Cs₂AgTlCl₄F₂ [I4/mmm] | GAM | me* 0.36 m₀
Gd2BiO2 [I4/mmm], +1% uniaxial strain along [001] | BEEF-vdW | magnetic moment per atom 2.79 μB/atom
Ba₄ScPu₃O₁₂ [Im-3m] | HSE06 | computed spin-resolved band gap (one channel) 5.61 eV
C₁₃H₁₁ClN₂OPt [P-1] | r2SCAN+rVV10 | n(N 2p) per atom summed over filled states 3.3 | VBM-referenced center of mass of the occupied N 2p partial DOS -6.36 eV | n(H 1s) per atom summed over filled states 0.7 | VBM-referenced center of mass of the occupied H 1s partial DOS -6.21 eV | n(Pt 5d) per atom summed over filled states 8.3 | VBM-referenced center of mass of the occupied Pt 5d partial DOS -2.42 eV
2H-cuprous ferrite [P6₃/mmc], T = 600 K | r2SCAN+U | 50% quantile of the κL-weighted phonon frequency distribution 70 cm⁻¹ | 90% quantile of the κL-weighted phonon frequency distribution 207 cm⁻¹
Mn₂Pu₅S₁₂ [C2/m] | r2SCAN | computed band gap of the insulating spin channel 1.76 eV
Sr₂Pt₂Zn [Immm] | r2SCAN | plasma frequency ωp 4.71 eV | rms electron group velocity at EF 6.72 ×10⁵ m/s | product of resistivity and mean free path 15.7 ×10⁻¹⁶ Ω m² | smallest principal plasma frequency 3.73 eV | largest principal plasma frequency 5.44 eV | product of resistivity and electron mean free path along the most favourable axis 12.0 ×10⁻¹⁶ Ω m²
Pd₃Se₂ [R32] | r2SCAN with the coupling to phonons | γ (r2SCAN, with SOC correction if any) 5.43 mJ/(mol K²)
Mg₃Ir₂Ga₇ [C2/c] | r2SCAN | mean atoms-in-molecules (AIM) charge on Mg 1.59 e | mean atoms-in-molecules (AIM) charge on Ir -2.03 e | mean atoms-in-molecules (AIM) charge on Ga -0.10 e
CsCl-type MnPd, (001) plane strained biaxially by +2.4% | TM (remark: not the ground state; doubtful) | avg. Fermi velocity vF 6.147 10⁵ m/s | E_strain 0.972 meV/atom
ZnMnSi₂O₆ [C2/c], T = 300 K | r2SCAN+U | κL,a 3.7 W/mK | κL along b 3.6 W/mK | lattice thermal conductivity along the c axis 7.2 W/mK
ZnAl₂GeN₄ [I-42m] | r2SCAN+rVV10 | ΔEf -1.03 eV per atom
Ba2MgIrO6 [Fm-3m] | r2SCAN | Weiss temperature θW -329 K
La3N2 [P-3m1] | r2SCAN+rVV10 (remark: metallic, and in good metals electrons carry most of the heat) | bulk-to-shear modulus ratio 3.53 | longitudinal sound velocity 3.65 km/s | shear sound velocity 1.66 km/s | average sound speed v_avg 1.87 km/s | TD 196 K | glass limit of κ_lat 0.48 W/mK
RbAlP [C2/m], under uniaxial strain of -0.8% in the [010] direction | DD-r2SCANH | computed minimum direct band gap 1.968 eV
L12 PdCu₃ [Pm-3m], under uniaxial strain of -0.75% in the [110] direction | OFR2 | E_strain 0.590 meV/atom | σ_uniaxial (tensile > 0) -1.209 GPa